{"formula": "Sc2TiAl", "sg": "Cmcm", "xc": "r2SCAN", "remark": "the magnetic order is undecided", "magnetic moment [μB per formula unit]": 2.09}